Formula  Symmetry  Functional  Result
trigonal AlInN2  P3m1  r²SCAN  volume of the conventional unit cell 51.74 Å³; number of formula units Z 1; volume per atom 12.93 Å³
monoclinic ZnIr5NiLi3  Cm  GGA-PBEsol  volume of the conventional unit cell (20 atoms) 264.0 Å³
tetragonal InAg3Tl2Te4  P4_2/mcm  r2SCAN+rVV10  volume of the conventional unit cell (20 atoms) 583.6 Å³
orthorhombic Zn3CdSe2Te2  Pmm2  r²SCAN  volume of the conventional unit cell 214.9 Å³; number of formula units Z 1
Zr2Mo3Ir  P63/mmc  GGA-PBEsol  volume of the conventional unit cell 208.5 Å³; number of formula units Z 2; volume per atom 17.37 Å³
WPd2Ag  P4/mmm  r²SCAN  volume of the conventional unit cell 62.11 Å³; number of atoms in the cell 4
orthorhombic ordered Hf0.5Ti0.5O2  P2_12_12  r2SCAN+rVV10  volume of the conventional unit cell 133.9 Å³; number of atoms in the cell 12; volume per atom 11.16 Å³
orthorhombic Ta3WO8  Cmmm  PET-OMat-S (machine-learned potential)  volume of the conventional unit cell (24 atoms) 293.8 Å³; volume per atom 12.24 Å³
rhombohedral AuMg3Ca2  R-3m  WC  volume of the conventional unit cell (hexagonal axes) 441.8 Å³; number of atoms in the cell 18; volume per atom 24.55 Å³
PbFeO3  Pm-3m  r²SCAN  volume of the conventional unit cell 57.70 Å³; number of formula units Z 1; volume per atom 11.54 Å³
monoclinic W3SnCs2O12  C2  r²SCAN  volume of the conventional unit cell 564.5 Å³; number of atoms in the cell 36
orthorhombic Nb16MgBa7O48  Fmm2  r2SCANh  volume of the conventional unit cell (Z = 4) 3992 Å³
tetragonal Co6NbHfSc4  I4/mmm  r²SCAN  volume of the conventional unit cell (24 atoms) 371.8 Å³
rhombohedral Ga7N6  R3m  r²SCAN  volume of the conventional unit cell (hexagonal axes, 78 atoms) 932.9 Å³
orthorhombic ordered W0.5Mo0.5O3  Pmn2_1  r2SCAN+rVV10  volume of the conventional unit cell (16 atoms) 196.6 Å³
CaV3O6  Immm  r²SCAN  volume of the conventional unit cell 427.6 Å³; number of atoms in the cell 40; volume per atom 10.69 Å³
orthorhombic IrSrO4  Pbcn  r²SCAN  volume of the conventional unit cell (24 atoms) 361.9 Å³
SrFeGe2O6  C2/c  r2SCAN+U  volume of the conventional unit cell 512.8 Å³; number of atoms in the cell 40
tetragonal Al3P2As  I-4m2  MACE-MPA-0 (machine-learned potential)  volume of the conventional unit cell (12 atoms) 257.9 Å³
orthorhombic AlNi3CuTi  Amm2  GGA-PBEsol  volume of the conventional unit cell (Z = 2) 142.0 Å³
tetragonal SnMg3Se4  I-42m  r2SCAN+D3(BJ)  volume of the conventional unit cell 457.1 Å³; number of atoms in the cell 16; volume per atom 28.57 Å³
hexagonal NbTa3Hf2N6  P-6m2  r²SCAN  volume of the conventional unit cell (12 atoms) 130.8 Å³
LiMgNi4Ge2  P4/mmm  r²SCAN  volume of the conventional unit cell 94.40 Å³; number of atoms in the cell 8; volume per atom 11.80 Å³
Zn2Sc2S5  C2/c  r2SCAN+rVV10  volume of the conventional unit cell (36 atoms) 727.6 Å³